Calculated properties

r2SCAN+rVV10 gives cubic Ca₃AsCl₃ [Pm3̄m] (temp. 300 K) a phonon frequency at 50% of cumulative κ_lat (grain size 100 nm) of 99 cm^-1 and a phonon frequency at 90% of cumulative κ_lat (grain size 100 nm) of 171 cm^-1.
r2SCAN+U gives triclinic CaNiP₂O₇ [P1̄] (temp. 600 K) a phonon frequency at 50% of cumulative κ_lat (grain size 100 nm) of 78 cm^-1 and a phonon frequency at 90% of cumulative κ_lat (grain size 100 nm) of 332 cm^-1.
DFT-r2SCAN predicts that YCu3S3 [R-3] (at 300 K) has a phonon frequency at 50% of cumulative κ_lat (grain size 100 nm) of 45 cm^-1 and a phonon frequency at 90% of cumulative κ_lat (grain size 100 nm) of 94 cm^-1.
DFT-r2SCAN gives cubic CuGaCr₄Se₈ [F4̄3m] (temp. 300 K) a phonon frequency at 50% of cumulative κ_lat (grain size 100 nm) of 63 cm^-1 and a phonon frequency at 90% of cumulative κ_lat (grain size 100 nm) of 127 cm^-1.
r2SCAN+U predicts that MnAuO3 [P21/m] (at 600 K) has a phonon frequency at 50% of cumulative κ_lat (grain size 100 nm) of 83 cm^-1 and a phonon frequency at 90% of cumulative κ_lat (grain size 100 nm) of 283 cm^-1.
DFT-r2SCAN predicts that triclinic La₃TaO₇ [P1̄] (temp. 300 K) has a phonon frequency at 50% of cumulative κ_lat (grain size 100 nm) of 67 cm^-1 and a phonon frequency at 90% of cumulative κ_lat (grain size 100 nm) of 214 cm^-1.
DFT-r2SCAN predicts that trigonal ZnTiTeO₆ [P3̄1c] (temp. 300 K) has a phonon frequency at 50% of cumulative κ_lat (grain size 100 nm) of 86 cm^-1 and a phonon frequency at 90% of cumulative κ_lat (grain size 100 nm) of 337 cm^-1.
r2SCAN+rVV10 gives GeTe2F12 [Pnnm] (at 300 K) a phonon frequency at 50% of cumulative κ_lat (grain size 100 nm) of 34 cm^-1 and a phonon frequency at 90% of cumulative κ_lat (grain size 100 nm) of 365 cm^-1.
r2SCAN+rVV10 predicts that orthorhombic MgCdTe₂ [Pmn2₁] (temp. 300 K) has a phonon frequency at 50% of cumulative κ_lat (grain size 100 nm) of 38 cm^-1 and a phonon frequency at 90% of cumulative κ_lat (grain size 100 nm) of 80 cm^-1.
r2SCAN+rVV10 gives tetragonal HgZnTe₂ [I4̄2d] (temp. 300 K) a phonon frequency at 50% of cumulative κ_lat (grain size 100 nm) of 35 cm^-1 and a phonon frequency at 90% of cumulative κ_lat (grain size 100 nm) of 82 cm^-1.
DFT-r2SCAN predicts that triclinic Sr₂P₂TeO₉ [P1̄] (temp. 300 K) has a phonon frequency at 50% of cumulative κ_lat (grain size 100 nm) of 50 cm^-1 and a phonon frequency at 90% of cumulative κ_lat (grain size 100 nm) of 198 cm^-1.
DFT-r2SCAN gives La3GaOS5 [Pnma] (at 600 K) a phonon frequency at 50% of cumulative κ_lat (grain size 100 nm) of 48 cm^-1 and a phonon frequency at 90% of cumulative κ_lat (grain size 100 nm) of 146 cm^-1.